DFT-PBEsol predicts that P2FeGaO6 [R3m] (remark: another spin order may be lower) has a total spin moment per formula unit of 5.0 μB.
DFT-r2SCAN predicts that cubic scandium magnesium carbide (Sc6Mg2C) [No. 225] has a net moment of 0.57 μB/formula unit.